Task: estimate the HSE result for PbSSnTe [P2₁/m, No. 11] (remark: doubtful: it includes the strain energy of another functional's geometry).
Answer: energy relative to the ordered R3m structure -5.709 meV per atom